Computed values

Compound & Symmetry & System & Functional & Result & observed \\
\hline
Sr3BiN & P63/mmc & at 300 K & r²SCAN+rVV10 & lattice thermal conductivity 3.3 W/(m K); isotopically pure lattice thermal conductivity 3.3 W/(m K); lattice thermal conductivity in 100 nm grains 2.7 W/(m K); lattice thermal diffusivity 2.5 mm²/s; isochoric heat capacity 1.33 MJ/(m³ K); heat capacity weighted anharmonic linewidth percent of frequency 2.4 & - \\
Mg$_{3}$MnN$_{4}$ & Pmn2$_{1}$ & at 300 K & r2SCAN meta-GGA & lattice thermal conductivity 23 W/(m K); isotopically pure lattice thermal conductivity 23 W/(m K); lattice thermal conductivity in 100 nm grains 13 W/(m K); lattice thermal diffusivity 9.3 mm²/s; isochoric heat capacity 2.47 MJ/(m³ K); heat capacity weighted anharmonic linewidth percent of frequency 1.0 & - \\
Ca$_{4}$Se$_{3}$S & P4/mmm & at 600 K & r²SCAN+rVV10 & lattice thermal conductivity (a) 6.7 W/(m K); lattice thermal conductivity (b) 6.7 W/(m K); lattice thermal conductivity (c) 4.9 W/(m K) & - \\
BaBiAsO6 & P312 & at 300 K & r2SCAN meta-GGA & lattice thermal conductivity 4.7 W/(m K); isotopically pure lattice thermal conductivity 4.7 W/(m K); lattice thermal conductivity in 100 nm grains 3.4 W/(m K); lattice thermal diffusivity 2.3 mm²/s; isochoric heat capacity 2.04 MJ/(m³ K); heat capacity weighted anharmonic linewidth percent of frequency 1.4 & - \\
hexagonal HgO & - & at 300 K & r²SCAN+rVV10 & lattice thermal conductivity (a) 1.6 W/(m K); lattice thermal conductivity (b) 1.6 W/(m K); lattice thermal conductivity (c) 2.5 W/(m K) & - \\
Cu2PdO4 & P-1 & at 300 K & r2SCAN meta-GGA & lattice thermal conductivity 16 W/(m K); isotopically pure lattice thermal conductivity 16 W/(m K); lattice thermal conductivity in 100 nm grains 9.3 W/(m K); lattice thermal diffusivity 5.0 mm²/s; isochoric heat capacity 3.09 MJ/(m³ K); heat capacity weighted anharmonic linewidth percent of frequency 1.3 & - \\
Zn$_{2}$V$_{3}$O$_{8}$ & C2/m & at 300 K & r²SCAN+U & lattice thermal conductivity 5.0 W/(m K); isotopically pure lattice thermal conductivity 5.0 W/(m K); lattice thermal conductivity in 100 nm grains 3.4 W/(m K); lattice thermal diffusivity 1.7 mm²/s; isochoric heat capacity 2.94 MJ/(m³ K); heat capacity weighted anharmonic linewidth percent of frequency 4.5 & - \\
VCoAs & Pnma & at 300 K & r2SCAN meta-GGA & lattice thermal conductivity (a) 15 W/(m K); lattice thermal conductivity (b) 16 W/(m K); lattice thermal conductivity (c) 16 W/(m K) & - \\
half-Heusler ScNiSb & F$\bar{4}$3m & at 600 K & r2SCAN meta-GGA & lattice thermal conductivity 6.8 W/(m K); isotopically pure lattice thermal conductivity 6.9 W/(m K); lattice thermal conductivity in 100 nm grains 5.0 W/(m K); lattice thermal diffusivity 3.1 mm²/s; isochoric heat capacity 2.18 MJ/(m³ K); heat capacity weighted anharmonic linewidth percent of frequency 1.1 & - \\
K$_{2}$PtBr$_{4}$ & P4/mmm & at 300 K & r²SCAN+rVV10 & lattice thermal conductivity 0.66 W/(m K); isotopically pure lattice thermal conductivity 0.66 W/(m K); lattice thermal conductivity in 100 nm grains 0.56 W/(m K); lattice thermal diffusivity 0.53 mm²/s; isochoric heat capacity 1.24 MJ/(m³ K); heat capacity weighted anharmonic linewidth percent of frequency 6.5 & - \\
CaMg$_{2}$SbN & P4/mmm & at 300 K & r2SCAN meta-GGA & lattice thermal conductivity (a) 6.3 W/(m K); lattice thermal conductivity (b) 6.3 W/(m K); lattice thermal conductivity (c) 4.2 W/(m K) & - \\
BaSrAuAs & F$\bar{4}$3m & at 300 K & r²SCAN+rVV10 & lattice thermal conductivity 0.96 W/(m K); isotopically pure lattice thermal conductivity 0.97 W/(m K); lattice thermal conductivity in 100 nm grains 0.81 W/(m K); lattice thermal diffusivity 0.69 mm²/s; isochoric heat capacity 1.40 MJ/(m³ K); heat capacity weighted anharmonic linewidth percent of frequency 4.0 & - \\
HgCdTe2 & Pnma & at 300 K & r²SCAN+rVV10 & lattice thermal conductivity (a) 0.21 W/(m K); lattice thermal conductivity (b) 0.69 W/(m K); lattice thermal conductivity (c) 0.17 W/(m K) & - \\
BaAl$_{2}$S$_{4}$ & I422 & at 600 K & r²SCAN+rVV10 & lattice thermal conductivity 2.4 W/(m K); isotopically pure lattice thermal conductivity 2.5 W/(m K); lattice thermal conductivity in 100 nm grains 2.1 W/(m K); lattice thermal diffusivity 1.5 mm²/s; isochoric heat capacity 1.58 MJ/(m³ K); heat capacity weighted anharmonic linewidth percent of frequency 3.4 & - \\
NaP$_{2}$ & C2/m & at 300 K & r2SCAN meta-GGA & lattice thermal conductivity (a) 1.4 W/(m K); lattice thermal conductivity (b) 6.6 W/(m K); lattice thermal conductivity (c) 1.6 W/(m K) & - \\
SrSiO$_{3}$ & P$\bar{1}$ & at 600 K & r2SCAN meta-GGA & lattice thermal conductivity (a) 1.4 W/(m K); lattice thermal conductivity (b) 1.4 W/(m K); lattice thermal conductivity (c) 1.4 W/(m K) & - \\
X1-Er$_{2}$SiO$_{5}$ & - & at 600 K & r2SCAN meta-GGA & lattice thermal conductivity (a) 1.4 W/(m K); lattice thermal conductivity (b) 1.9 W/(m K); lattice thermal conductivity (c) 1.9 W/(m K) & - \\
LiScO$_{2}$ & I4$_{1}$/amd & at 300 K & r2SCAN meta-GGA & lattice thermal conductivity 5.7 W/(m K); isotopically pure lattice thermal conductivity 5.7 W/(m K); lattice thermal conductivity in 100 nm grains 3.9 W/(m K); lattice thermal diffusivity 1.8 mm²/s; isochoric heat capacity 3.14 MJ/(m³ K); heat capacity weighted anharmonic linewidth percent of frequency 6.5 & - \\
HgCdO$_{2}$ & C2/m & at 300 K & r2SCAN meta-GGA & lattice thermal conductivity 11 W/(m K); isotopically pure lattice thermal conductivity 11 W/(m K); lattice thermal conductivity in 100 nm grains 6.6 W/(m K); lattice thermal diffusivity 5.1 mm²/s; isochoric heat capacity 2.18 MJ/(m³ K); heat capacity weighted anharmonic linewidth percent of frequency 3.0 & - \\
Cd$_{2}$ZnTe$_{3}$ & Cc & at 300 K & r²SCAN+rVV10 & lattice thermal conductivity 4.0 W/(m K); isotopically pure lattice thermal conductivity 4.0 W/(m K); lattice thermal conductivity in 100 nm grains 1.9 W/(m K); lattice thermal diffusivity 3.2 mm²/s; isochoric heat capacity 1.25 MJ/(m³ K); heat capacity weighted anharmonic linewidth percent of frequency 1.9 & - \\
Y$_{2}$O$_{2}$(CN$_{2}$) & P$\bar{3}$m1 & at 600 K & r2SCAN meta-GGA & lattice thermal conductivity (a) 5.0 W/(m K); lattice thermal conductivity (b) 5.0 W/(m K); lattice thermal conductivity (c) 3.4 W/(m K) & - \\
GaAlN$_{2}$ & Pmc2$_{1}$ & at 600 K & r2SCAN meta-GGA & lattice thermal conductivity 53 W/(m K); isotopically pure lattice thermal conductivity 54 W/(m K); lattice thermal conductivity in 100 nm grains 22 W/(m K); lattice thermal diffusivity 16 mm²/s; isochoric heat capacity 3.36 MJ/(m³ K); heat capacity weighted anharmonic linewidth percent of frequency 0.75 & - \\
Bi$_{2}$S$_{3}$ & R$\bar{3}$m & at 300 K & r²SCAN+rVV10 & lattice thermal conductivity 2.7 W/(m K); isotopically pure lattice thermal conductivity 2.8 W/(m K); lattice thermal conductivity in 100 nm grains 1.9 W/(m K); lattice thermal diffusivity 1.8 mm²/s; isochoric heat capacity 1.50 MJ/(m³ K); heat capacity weighted anharmonic linewidth percent of frequency 4.0 & Bi2S3 (Pnma): thermal conductivity = 2 W/(m K) \\
CuGaSeS & Cc & at 600 K & r2SCAN meta-GGA & lattice thermal conductivity 3.4 W/(m K); isotopically pure lattice thermal conductivity 3.4 W/(m K); lattice thermal conductivity in 100 nm grains 1.9 W/(m K); lattice thermal diffusivity 1.7 mm²/s; isochoric heat capacity 2.02 MJ/(m³ K); heat capacity weighted anharmonic linewidth percent of frequency 5.4 & - \\